{"compound": "ZnPbSe2", "space_group": "P4/mmm", "method": "MACE-MPA-0 (machine-learned potential)", "unit-cell volume [Å³]": 100.1, "number of formula units Z": 1}
{"compound": "Cr3Si-type PtTi3", "method": "OFR2", "cell volume [Å³]": 124.6, "number of formula units Z": 2, "volume per atom [Å³]": 15.58}